DFT results

SevenNet-l3i5 (machine-learned potential) gives ScAuF6 (R-3, #148) a lowest optical phonon at the zone centre (negative if imaginary) of -84.33 cm⁻¹.

CHGNet 0.3.0 (machine-learned potential) predicts that SrAlO3 (Pm-3m, #221) has a lowest optical phonon at the zone centre (negative if imaginary) of 154.4 cm⁻¹.

PET-OMAD-S (machine-learned potential) predicts that WV3C4 (P-6m2) has a lowest optical phonon at the zone centre (negative if imaginary) of 192.4 cm⁻¹.

r²SCAN+D3(BJ) gives ZrTi2Se6 (R-3, #148) ((0001) biaxial strain, ε = +3%) a lowest optical phonon at the zone centre (negative if imaginary) of 60.55 cm⁻¹.